| crystal | symmetry | method | result |
|---|---|---|---|
| PdAu2 | Cmcm | GGA-PBE | unit-cell volume 203.8 Å³; number of formula units Z 4; volume per atom 16.98 Å³ |
| Ag₄Au₅Pd | P2/m | EAM (force field) | unit-cell volume (10 atoms) 165.7 Å³ |
| MgS₂Sn | P4mm | rev-vdW-DF2 | unit-cell volume 97.68 Å³; number of atoms in the cell 4 |
| Ta3Mo | P2/m | rev-vdW-DF2 | unit-cell volume 69.15 Å³; number of formula units Z 1 |
| NNbTa | P4/nmm | GGA-PBE | unit-cell volume (6 atoms) 79.26 Å³; volume per atom 13.21 Å³ |
| In₃SSe₂ | Cm | PBE+D3(BJ) | unit-cell volume 679.4 Å³; number of formula units Z 4; volume per atom 28.31 Å³ |
| GeMg₆O₈ | Fm3̄m | PET-OMAD-S (machine-learned potential) | unit-cell volume (Z = 4) 595.7 Å³ |
| Pb₉Si₂Sn | P4̄m2 | PET-OMAD-S (machine-learned potential) | unit-cell volume 439.6 Å³; number of atoms in the cell 12 |